DFT results

We ran MACE-MPA-0 (machine-learned potential) on hexagonal SnSiNi6Ge4 (P6/mmm) and found that its Hill-averaged shear modulus G_H is 65.42 GPa, its E_Hill is 169.0 GPa, its C11 is 241.0 GPa, its C12 is 90.86 GPa, its C13 is 77.66 GPa and its C33 is 244.4 GPa.
When tetragonal MgGa2Se4 (I-4) is calculated with PET-MAD-S 1.6 (machine-learned potential), the Hill-averaged shear modulus G_H is 22.03 GPa, the E_Hill is 55.19 GPa, the C11 is 54.65 GPa, the C12 is 22.78 GPa, the C13 is 31.05 GPa and the C33 is 56.90 GPa.
We ran PET-OMAD-S (machine-learned potential) on hexagonal CaAuAl (P-62m) and found that its Hill-averaged shear modulus G_H is 30.85 GPa, its E_Hill is 80.68 GPa, its C11 is 102.2 GPa, its C12 is 44.60 GPa, its C13 is 57.69 GPa and its C33 is 106.8 GPa.
We ran PET-MAD-S 1.6 (machine-learned potential) on monoclinic LuMoO4I (C2/m) and found that its Hill-averaged shear modulus G_H is 22.24 GPa, its E_Hill is 60.68 GPa, its Poisson's ratio (Hill) is 0.364, its polycrystalline longitudinal elastic wave velocity v_l is 4.222 km/s, its S-wave velocity of the polycrystalline material is 1.953 km/s and its θ_D^el is 246.4 K.
When VAu3 (Pm-3m) is calculated with r²SCAN (remark: doubtful), the Hill-averaged shear modulus G_H is 22.26 GPa, the E_Hill is 63.21 GPa, the Poisson's ratio (Hill) is 0.420, the polycrystalline longitudinal elastic wave velocity v_l is 3.215 km/s, the S-wave velocity of the polycrystalline material is 1.195 km/s and the θ_D^el is 156.8 K.
We ran SevenNet-0 (machine-learned potential) on ScSn3C3N (Pm) and found that its Hill-averaged shear modulus G_H is 58.27 GPa, its E_Hill is 153.7 GPa, its Poisson's ratio (Hill) is 0.319, its polycrystalline longitudinal elastic wave velocity v_l is 6.094 km/s, its S-wave velocity of the polycrystalline material is 3.143 km/s and its θ_D^el is 416.9 K.